Crystal & Space group & Method & Theoretical least direct gap with spin-orbit coupling [eV] \\
\hline
F10Hg4Sr & I4/m & r2SCAN meta-GGA & 1.81 \\
W3Se2S4 & P3m1 & r2SCAN+rVV10 & 0.82 \\
Ag2Br6HgPb & R3 & r2SCAN+rVV10 & 1.75 \\
Cs2RbBi2Br9 & P321 & r2SCAN+rVV10 & 2.16 \\
Cs3Rb2NpS6 & C2/m & r2SCAN+rVV10 & 0.47 \\
Ba5TaN5 & Pbcm & r2SCAN meta-GGA & 1.51 \\
ordered RbTe0.5S0.5 & Pnma & r2SCAN+rVV10 & 2.10 \\
bismuth diselenide (BiSe2) & C2/m & r2SCAN+rVV10 & 0.62 \\
FO4PSn & Pnma & r2SCAN meta-GGA & 3.81 \\
TlNpO4 & C2/c & r2SCAN meta-GGA & 1.27 \\
ordered W0.5Mo0.5Te0.5Se1.5 & P3m1 & r2SCAN+rVV10 & 0.40 \\
BaAuNpO6 & C2 & r2SCAN meta-GGA & 0.73 \\